Calculated properties

compound	symmetry	system	method	remark	result
CoNiCu	I4mm, #107	-	LDA	-	magnetization M 0.69 μB per atom
La₂BiN	P4/nmm, #129	-	r2SCAN+rVV10	-	Drude plasma frequency 0.62 eV; √⟨v_F²⟩ 2.56 ×10⁵ m/s; product of resistivity and mean free path 346 ×10⁻¹⁶ Ω m²; min. plasma freq. 0.61 eV; maximum plasma energy ħω_p 0.65 eV; resistivity–mean free path product along the best axis 305 ×10⁻¹⁶ Ω m²
CrTiSbO₆	P4₂nm, #102	-	r2SCAN+U and HSE06	-	frequency of the most intense IR-active phonon 444 cm⁻¹; IIR of the strongest band 2780 km/mol; summed IR intensity ΣI_IR 11239 km/mol; highest polar LO phonon frequency 812 cm⁻¹
MgCr₃O₉	Cc, #9	-	r2SCAN+U	-	average atomic basin volume of magnesium from Bader analysis 4.7 Å^3; average atomic basin volume of chromium from Bader analysis 7.9 Å^3; average atomic basin volume of oxygen from Bader analysis 17.8 Å^3
Ba₂InBi₃	Pnma, #62	-	r2SCAN+rVV10	-	volume per atom 36.9 Å^3/atom
Ag5Au6In	Immm	-	r2SCAN	-	ρλ product along the least favorable axis 10.8 ×10⁻¹⁶ Ω m²
Cu₄SnP₁₀	R3m, #160	-	r2SCAN+SOC	The undoped crystal's own electrons and holes change the coefficient by 10 μV/K or more up to 10¹⁸ per cm³ at 600 K and up to 10¹⁹ at 900 K, and the second set's often at heavier doping and lower temperature too. Those values, of which some even have their sign reversed, hang on the gap, and on giving electrons and holes the same relaxation time. r2SCAN usually makes a gap too narrow. HSE06 gives these bands a gap of 1.04 eV	Seebeck coefficient α at 300 K without doping -488 uV/K; Seebeck coefficient α at 600 K without doping -312 uV/K; Seebeck coefficient α at 900 K without doping -234 uV/K
Y3MgAlS7	P63	electrons	r2SCAN+SOC	-	peak thermoelectric power factor per relaxation time at 300 K 12 ×10¹⁰ W/(m K² s); peak thermoelectric power factor per relaxation time at 600 K 16 ×10¹⁰ W/(m K² s); peak thermoelectric power factor per relaxation time at 900 K 18 ×10¹⁰ W/(m K² s)
Sr2ZnBiP	Cmc21	-	r2SCAN+rVV10	-	Pugh's ratio B/G 1.67; longitudinal acoustic velocity 3.69 km s⁻¹; transverse speed of sound 2.13 km s⁻¹; average speed of sound 2.36 km s⁻¹; Debye temperature 230 K; κ_min 0.47 W/m-K
Sc₄AgZn₂Ga	R3̄m, #166	-	r2SCAN	-	L* value 74; CIELAB a* (+ red, − green) 2; CIELAB b* 0.00; chroma C* 2
TaW₃Mo₈	Cmmm, #65	-	r2SCAN	-	average atomic basin volume of tantalum from Bader analysis 14.9 Å^3; average atomic basin volume of tungsten from Bader analysis 16.5 Å^3; average atomic basin volume of molybdenum from Bader analysis 15.8 Å^3
LaAuSb	P3m1, #156	-	r2SCAN+rVV10	-	unscreened plasma energy of the conduction electrons 3.32 eV; lowest of the three principal unscreened plasma energies 3.16 eV; lowest plasmon frequency 0.83 eV; threshold photon energy ħω_ib for interband absorption 0.85 eV; energy width of the transparent range above the plasmon 0.01 eV; solar absorptance of an opaque sample 54 %
NbVO₅ (010) surface	P2₁/m, #11	5.5 Å thin film	CHGNet 0.3.0 (machine-learned potential)	-	surface energy 0.32 J m-2
CuIn4	I4/mmm	-	r2SCAN	-	volume per atom 23.8 Å^3/atom
CeBr2F	R3m	-	r2SCAN+rVV10 shifted to the HSE06 gap	-	E_onset (direct absorption, α = 1/μm) 4.43 eV; calculated onset energy in excess of the band gap Eg 0.16 eV; E_onset (direct absorption, α = 10/μm) 6.69 eV; linear absorption coefficient (direct transitions, 589 nm) 0.00 per μm; ideal PCE at 0.5 μm absorber thickness (direct transitions only) 0.0 %
Cd₃ZnTe₄	P4̄3m, #215	at a temperature of 300 K	r2SCAN+rVV10	-	percentage ratio of third-order to harmonic forces under classical thermal sampling 23; percent of heat-carrying phonon scattering due to four-phonon processes 27; percentage of lattice thermal conductivity from wave-like tunnelling 3